DFT results

With r2SCAN, with HSE06's ε∞, we obtain for GdInO<sub>3</sub> (gadolinium indate) (Pnma, No. 62) a top of the phonon spectrum at Γ with the LO–TO correction applied of 648 1/cm and a static birefringence Δn(0) of 1.88. Calculations on MoRhSr<sub>2</sub>O<sub>6</sub> (I4/m, No. 87) with r2SCAN+U, with HSE06's ε∞ yield a top of the phonon spectrum at Γ with the LO–TO correction applied of 807 1/cm and a highest principal index of refraction of 2.56.